Crystal & Symmetry & System & Method & Result \\
\hline
Mg$_{5}$Ga$_{12}$Al$_{2}$ & C2/m & - & r2SCAN & ρλ product along the least favorable axis 20.2 ×10⁻¹⁶ Ω m² \\
C$_{15}$H$_{16}$O$_{4}$ & P2$_{1}$ & - & r2SCAN+rVV10 shifted to the HSE06 gap & E$_{onset}$ (direct absorption, α = 1/μm) 4.23 eV; calculated onset energy in excess of the band gap E$_{g}$ 0.01 eV; E$_{onset}$ (direct absorption, α = 10/μm) 5.37 eV; direct optical absorption coefficient α at λ = 589 nm 0.00 per μm; maximum theoretical PV efficiency for a 0.5-micrometer-thick absorber (direct absorption only) 0.0 % \\
FeIr$_{3}$ & Imm2 & - & r2SCAN & shortest Fe–Ir distance 2.64 angstrom; Ir–Ir nearest-neighbor distance 2.66 angstrom \\
Cu$_{3}$SbS$_{4}$ & I$\bar{4}$2m & keeping the Cu$_{3}$SbSe$_{4}$ lattice & vdW-DF3-opt1 & density of electronic states g(E) within roughly 0.2 eV on either side of the Fermi level 0.521 states/eV per atom \\
Ta$_{2}$VMo$_{6}$ & C2/m & - & r2SCAN & C$_{11}$ 364 GPa; C$_{12}$ 183 GPa; C$_{13}$ 200 GPa; C$_{22}$ 382 GPa; C$_{23}$ 188 GPa; C$_{33}$ 363 GPa \\
BaPtSeO$_{6}$ & P312 & - & r2SCAN & modulus of elasticity in shear 44.7 GPa; elastic modulus (E) 118 GPa; Poisson's ratio 0.32; ρ$_{calc}$ 6.48 g/cc; bulk modulus 107 GPa; elastic anisotropy index Aᵁ 1.0 \\
TiPt9Zn2 & P4/mmm & - & r2SCAN & shortest Pt–Zn distance 2.72 angstrom; Pt–Pt nearest-neighbor distance 2.74 angstrom; shortest Ti–Pt distance 2.74 angstrom \\
In4P3As & P3m1 & +2.4% uniaxial strain along [0001], other dimensions held & HSE06 & wavenumber of the lowest-lying optical phonon at the Brillouin zone centre (negative if imaginary) 43.09 cm-1 \\